Within r2SCAN, monoclinic Ba₂AcRhO₆ (No. 12) is found to have a net moment of 2.0 μB/formula unit.

alpha-MnMoO4-type chromium vanadate (No. 12) was studied in r2SCAN, where its net moment equals 0.00 μB/formula unit.